First-principles data

When Ti5Co3 (P4/mmm) is calculated with PBEsol, the unit cell volume is 107.4 Å³, the number of atoms in the cell is 8 and the volume per atom is 13.43 Å³. When BiMoN3 (Ama2) is calculated with r²SCAN, the volume of the conventional unit cell is 312.8 Å³, the number of atoms in the cell is 20 and the volume per atom is 15.64 Å³.